crystal & symmetry & functional & result \\
\hline
MgZrNiCu & F-43m & r²SCAN & CIELAB lightness 75; a* value 1; b* 0.00; chroma (C*$_{ab}$) 1 \\
Ba$_2$WN$_3$ & P-1 & r²SCAN & stiffness coefficient c$_{45}$ -1.2 GPa; stiffness coefficient c$_{46}$ -0.7 GPa; stiffness coefficient c$_{56}$ -4.2 GPa \\